{"formula": "AlGaTl2Te4", "sg": "I-42m, tetragonal", "xc": "HSE", "theoretical least direct gap [eV]": 0.96}
{"formula": "C12H24INaO6", "sg": "R-3, rhombohedral", "xc": "HSE", "theoretical least direct gap [eV]": 5.77, "theoretical band gap with spin-orbit coupling [eV]": 5.46, "theoretical least direct gap with spin-orbit coupling [eV]": 5.48}
{"formula": "PdZnSr3O6", "sg": "R-3c, rhombohedral", "xc": "HSE", "theoretical least direct gap [eV]": 3.89, "theoretical band gap with spin-orbit coupling [eV]": 3.83}
{"formula": "InSbF6", "sg": "C2/m", "xc": "HSE", "theoretical least direct gap [eV]": 4.86, "theoretical band gap with spin-orbit coupling [eV]": 4.24, "theoretical least direct gap with spin-orbit coupling [eV]": 4.83}
{"formula": "CeLa4P5", "sg": "I4/m, tetragonal", "xc": "HSE", "theoretical least direct gap [eV]": 0.46}
{"formula": "patronite vanadium tetrasulphide", "xc": "HSE", "theoretical least direct gap [eV]": 2.63, "observed": "band gap = 1.0 eV (approximate)"}
{"formula": "PuInCdBr6", "sg": "P-31c, trigonal", "xc": "HSE", "theoretical least direct gap [eV]": 2.67}
{"formula": "LiNbO3-type magnesium titanium trioxide", "sg": "R3c, rhombohedral", "xc": "GW (G₀W₀@r2SCAN)", "theoretical least direct gap [eV]": 5.85, "quasiparticle weight at valence top": 0.75, "quasiparticle weight at conduction bottom": 0.74, "observed": "MgTiO3 (R-3): band gap = 3.7 eV (298 K)"}
{"formula": "C8H18Cu2I2N2", "sg": "P21/c, monoclinic", "xc": "HSE", "theoretical least direct gap [eV]": 4.12, "theoretical band gap with spin-orbit coupling [eV]": 4.02, "theoretical least direct gap with spin-orbit coupling [eV]": 4.08}
{"formula": "MgK6I8", "sg": "Fm-3m, cubic", "xc": "HSE", "theoretical least direct gap [eV]": 4.60, "theoretical band gap with spin-orbit coupling [eV]": 4.26}
{"formula": "C19H38O7", "sg": "P1, triclinic", "xc": "HSE", "theoretical least direct gap [eV]": 6.29, "theoretical band gap with spin-orbit coupling [eV]": 6.29}
{"formula": "InTl3O6", "sg": "R-3, rhombohedral", "xc": "r²SCAN", "theoretical least direct gap [eV]": 0.09, "theoretical band gap with spin-orbit coupling [eV]": 0.09}
{"formula": "C13H13N3O2", "sg": "P21, monoclinic", "xc": "r2SCAN+rVV10", "theoretical least direct gap [eV]": 3.73}
{"formula": "GaBaTlTe5", "sg": "I4/mcm, tetragonal", "xc": "HSE", "theoretical least direct gap [eV]": 0.24, "theoretical band gap with spin-orbit coupling [eV]": 0.00}
{"formula": "OsPaBa2O8", "sg": "P-1, triclinic", "xc": "HSE", "theoretical least direct gap [eV]": 1.69}
{"formula": "In5Bi3O12", "sg": "Ia-3d, cubic", "xc": "HSE", "theoretical least direct gap [eV]": 3.74, "theoretical band gap with spin-orbit coupling [eV]": 3.25, "theoretical least direct gap with spin-orbit coupling [eV]": 3.37}
{"formula": "SnNpNa2O6", "sg": "P21/c, monoclinic", "xc": "r2SCAN+U", "theoretical least direct gap [eV]": 2.45, "theoretical band gap with spin-orbit coupling [eV]": 2.09}
{"formula": "CrF3", "sg": "C2/m", "xc": "HSE", "theoretical least direct gap [eV]": 5.32}
{"formula": "Al2CaSb2O7", "sg": "R32, rhombohedral", "xc": "HSE", "theoretical least direct gap [eV]": 4.65, "theoretical band gap with spin-orbit coupling [eV]": 4.30, "theoretical least direct gap with spin-orbit coupling [eV]": 4.63}
{"formula": "Na3VO4·3H2O", "sg": "R3", "xc": "GW (G₀W₀@r2SCAN)", "theoretical least direct gap [eV]": 7.14, "quasiparticle weight at valence top": 0.76, "quasiparticle weight at conduction bottom": 0.76}
{"formula": "NpK2CsO4", "sg": "C2/m, monoclinic", "xc": "HSE", "theoretical least direct gap [eV]": 2.81}
{"formula": "Bi2YLiCs2", "sg": "Ibam, orthorhombic", "xc": "HSE", "theoretical least direct gap [eV]": 1.46, "theoretical band gap with spin-orbit coupling [eV]": 1.21, "theoretical least direct gap with spin-orbit coupling [eV]": 1.27}
{"formula": "UK2Te2Se", "sg": "C2/m, monoclinic", "xc": "HSE", "theoretical least direct gap [eV]": 2.00}
{"formula": "Ag2CsSbSe4", "sg": "I222, orthorhombic", "xc": "HSE", "theoretical least direct gap [eV]": 1.32, "theoretical band gap with spin-orbit coupling [eV]": 1.33, "theoretical least direct gap with spin-orbit coupling [eV]": 1.33}
{"formula": "Mn7SbO12As", "sg": "Imma, orthorhombic", "xc": "r2SCAN+U", "theoretical least direct gap [eV]": 1.16}
{"formula": "RbSb3Se5", "sg": "Pnma, orthorhombic", "xc": "HSE", "theoretical least direct gap [eV]": 1.20, "theoretical band gap with spin-orbit coupling [eV]": 1.10, "theoretical least direct gap with spin-orbit coupling [eV]": 1.12}
{"formula": "Mg3ZnO4", "sg": "Cm", "xc": "HSE", "theoretical least direct gap [eV]": 4.32, "theoretical band gap with spin-orbit coupling [eV]": 4.32}
{"formula": "Rb2GaB5O10·4H2O", "sg": "C2221, orthorhombic", "xc": "HSE", "theoretical least direct gap [eV]": 6.88, "theoretical band gap with spin-orbit coupling [eV]": 6.88}
{"formula": "As2Te2Se", "sg": "P21/c, monoclinic", "xc": "HSE", "theoretical least direct gap [eV]": 1.53}
{"formula": "AlLiCs2Cl6", "sg": "Fm-3m, cubic", "xc": "r²SCAN", "theoretical least direct gap [eV]": 4.69}
{"formula": "sodium dineptunate (Na2Np2O7)", "sg": "P21/c, monoclinic", "xc": "HSE", "theoretical least direct gap [eV]": 3.22}
{"formula": "ZrPb2O5", "sg": "I4/mmm, tetragonal", "xc": "r2SCAN+rVV10", "theoretical least direct gap [eV]": 0.84}